When Ni7SbAs2 [I4/mmm] is calculated with DFT-r2SCAN, the wavelength at the reflectance minimum is 420 nm and the reflectance R(λ_dip) is 36 %.
When Rb2HfF6 [P-3m1] is calculated with the RPA on formation and cohesion (on r2SCAN's orbitals), the ACFDT-RPA formation energy is -3.62 eV per atom.
We ran r2SCAN+rVV10 with HSE06 band edges on a Cs antisite on the Rb site (CsRb) in Cs2RbInP2 (cesium rubidium indium phosphide) [Ibam] and found that its trap level Et − Ev (+1/0) is 0.07 eV and its trap depth Ec − Et (+1/0) is 1.48 eV.
We ran DFT-r2SCAN on Sr2ZnGe3 [P63/mmc] and found that its elastic tensor component C11 is 110 GPa, its elastic tensor component C12 is 36.4 GPa, its elastic tensor component C13 is 28.1 GPa, its elastic tensor component C33 is 72.1 GPa and its elastic tensor component C44 is 38.6 GPa.
When PbLaPaO2 (lead lanthanum protactinium oxide) [I4mm] is calculated with DFT-r2SCAN, the La 4f orbital occupancy per atom is 0.2, the centre of gravity of the occupied La 4f states with respect to the Fermi energy is -3.39 eV, the Pa 6d orbital occupancy per atom is 1.8, the centre of gravity of the occupied Pa 6d states with respect to the Fermi energy is -4.85 eV, the Pa 5f orbital occupancy per atom is 1.7 and the centre of gravity of the occupied Pa 5f states with respect to the Fermi energy is -1.91 eV.
When CuNi3O4 (copper nickel oxide) [Cmmm] (T/K = 300) is calculated with r2SCAN+U, the κL along a in a single 100 nm grain is 10 W/mK, the single-grain lattice thermal conductivity κl (b axis, 100 nm grain) is 5.7 W/mK and the grain-interior phonon thermal conductivity parallel to c at 100 nm grain size is 12 W/mK.
When a Ti-on-Si substitution (TiSi) in amorphous NaSiO (atomic ratio Na:Si:O = 22.2:22.2:55.6) (mean across sites) is calculated with DFT-HSE06 (remark: this method missed its lab check; a learned potential made the glass; HSE06 spreads holes too much in silica; often inside a band), the unrelaxed charge transition level from E_VBM, 0 → -1 in the 0 geometry is 5.96 eV and the EC − Et, vertical transition 0 → -1 is -0.74 eV.
We ran DFT-r2SCAN on Ti2Co intermetallic [Fd-3m] and found that its D_calc is 5.86 g/cm3.
We ran SevenNet-l3i5 (machine-learned potential) on PbTa2O6 (lead metatantalate) [C2/m] and found that its arithmetic mean of the Voigt and Reuss shear moduli is 43.41 GPa, its E_Hill is 112.7 GPa, its maximum phonon frequency at Γ (simulation cell) is 814.8 cm-1, its Poisson's ratio (Voigt–Reuss–Hill average) is 0.298, its speed of sound (longitudinal, polycrystalline) is 4.336 km s⁻¹ and its transverse elastic wave velocity in the polycrystal is 2.326 km s⁻¹.
When InGa4As4Bi [Imm2] is calculated with DFT-PBEsol (remark: without LO-TO splitting), the highest optical phonon frequency at Γ is 251 cm-1.
We ran DFT-r2SCAN on LaMgON [Pca2_1] and found that its density of states effective mass for electrons is 1.9 mₑ, its Nc at 300 K is 6.6e+19 per cm³, its energy difference between the first and second conduction bands is 0.29 eV, its effective mass of holes is 0.97 mₑ, its hole density-of-states effective mass is 1.8 mₑ and its effective DOS Nv (T = 300 K) is 6.3e+19 per cm³.
We ran DFT-r2SCAN on KLi3PbO4 (potassium lithium lead oxide) [P-1] and found that its ν of the strongest IR band is 475 cm-1, its integrated intensity of the strongest infrared absorption band is 570 km/mol, its total intensity of the IR-active modes is 4453 km/mol and its frequency of the highest polar LO mode is 662 cm-1.